## amorphous Ge24Ga12Se64
r2SCAN+rVV10 results
remark: a learned potential made the glass
density: 4.40 g/cc